Simulation summary

DFT-r2SCAN predicts that Au₇ZnAl₂(316) (space group I4/mmm, No. 139) has a surface formation energy of 0.9 J/m2.

r²SCAN+rVV10 gives Ca₂ZnSb₂ (space group Pnma, No. 62) a stiffness matrix element C11 of 40.0 GPa, a stiffness matrix element C12 of 26.4 GPa, a stiffness matrix element C13 of 17.8 GPa, a stiffness matrix element C22 of 107 GPa, a stiffness matrix element C23 of 38.1 GPa and a stiffness matrix element C33 of 83.1 GPa.

HSE06 with spin–orbit coupling predicts that electrons in CaSn4Te5 (space group Immm) has a peak thermoelectric power factor per relaxation time at 300 K of 13 ×10¹⁰ W/(m K² s), a peak thermoelectric power factor per relaxation time at 600 K of 47 ×10¹⁰ W/(m K² s) and a peak thermoelectric power factor per relaxation time at 900 K of 95 ×10¹⁰ W/(m K² s).

DFT-r2SCAN gives DyPS₄ (space group I4₁/acd, No. 142) a conduction-band effective mass of 1.70 m_0.